DFT results

monoclinic strontium ruthenium zinc oxide Sr2RuZnO6 [C2/m, monoclinic] was studied in SOGGA, where its total spin moment equals 2.00 μB/formula unit.